tetragonal V-Nb-W compound VNb₂W₃ (P4/mmm, no. 123) / PBEsol+DMFT / largest screened d-shell local moment in the paramagnetic phase 0.132 μ_B / largest instantaneous d-shell magnetic moment 1.784 μ_B / effective mass enhancement 1.067
orthorhombic magnesium copper oxide MgCu₂O₄ (Imma, no. 74), neutral Mg vacancy (V_Mg), 28-atom supercell / PBEsol+DMFT / largest screened d-shell local moment in the paramagnetic phase 0.343 μ_B / largest instantaneous d-shell magnetic moment 0.998 μ_B
tetragonal nickel copper phosphide Ni₅CuP (P4/mmm, no. 123), in the unit cell of Pt₅CuP / PBEsol+DMFT / largest screened d-shell local moment in the paramagnetic phase 0.729 μ_B / largest instantaneous d-shell magnetic moment 1.048 μ_B
L12 CrPd3 (Pm-3m) / PBEsol+DMFT (remark: not the ground state) / largest screened d-shell local moment in the paramagnetic phase 4.284 μ_B / largest instantaneous d-shell magnetic moment 4.380 μ_B
(100)-oriented tetragonal potassium manganese telluride KMnTe₂ surface (I4̄m2, no. 119), t_film = 8.5 Å / PBEsol+DMFT / largest screened d-shell local moment in the paramagnetic phase 3.932 μ_B / largest instantaneous d-shell magnetic moment 4.033 μ_B
CoB (I41/amd) / PBEsol+DMFT / largest screened d-shell local moment in the paramagnetic phase 0.178 μ_B / largest instantaneous d-shell magnetic moment 1.415 μ_B / effective mass enhancement 1.377
cubic perovskite TlNiF3 (Pm-3m) / PBEsol+DMFT / largest screened d-shell local moment in the paramagnetic phase 1.937 μ_B / largest instantaneous d-shell magnetic moment 1.953 μ_B
monoclinic Co-Cu compound CoCu₃ (C2/m, no. 12) / PBEsol+DMFT / largest screened d-shell local moment in the paramagnetic phase 0.890 μ_B / largest instantaneous d-shell magnetic moment 1.614 μ_B / effective mass enhancement 2.431
cubic Ni₂GeO₄ (Fd3̄m, no. 227), under an applied pressure of 5 GPa / PBEsol+DMFT / largest screened d-shell local moment in the paramagnetic phase 1.868 μ_B / largest instantaneous d-shell magnetic moment 1.903 μ_B
trigonal TiWSiC₃ (P3m1, no. 156) / PBEsol+DMFT / largest screened d-shell local moment in the paramagnetic phase 0.091 μ_B / largest instantaneous d-shell magnetic moment 1.468 μ_B / effective mass enhancement 1.046
rhombohedral manganese nickel fluoride MnNiF₆ (R3̄, no. 148) / PBEsol+DMFT / largest screened d-shell local moment in the paramagnetic phase 2.957 μ_B / largest instantaneous d-shell magnetic moment 3.081 μ_B
tetragonal Fe-Mn-Pt-Ni compound FeMnPt₃Ni (P4mm, no. 99), under an applied pressure of 6 GPa / PBEsol+DMFT (remark: not the ground state) / largest screened d-shell local moment in the paramagnetic phase 3.483 μ_B / largest instantaneous d-shell magnetic moment 3.668 μ_B
tetragonal iron indium selenide FeIn₂Se₄ (I4̄, no. 82), Bi substituting for Fe (Bi_Fe), site fraction 1/5 / PBEsol+DMFT / largest screened d-shell local moment in the paramagnetic phase 3.819 μ_B / largest instantaneous d-shell magnetic moment 3.854 μ_B
TiO (P-62m), -2.4% biaxial strain in the (10-10) plane / PBEsol+DMFT / largest screened d-shell local moment in the paramagnetic phase 0.023 μ_B / largest instantaneous d-shell magnetic moment 1.483 μ_B / effective mass enhancement 1.200
monoclinic manganese boride Mn₅B₂ (C2/c, no. 15), uniaxially strained by +2% along [010] / PBEsol+DMFT / largest screened d-shell local moment in the paramagnetic phase 0.871 μ_B / largest instantaneous d-shell magnetic moment 2.175 μ_B / effective mass enhancement 1.824
hexagonal Nb-Fe-Co compound Nb₂Fe₃Co (P6₃/mmc, no. 194), under an applied pressure of 8 GPa / PBEsol+DMFT / largest screened d-shell local moment in the paramagnetic phase 0.523 μ_B / largest instantaneous d-shell magnetic moment 1.857 μ_B / effective mass enhancement 1.541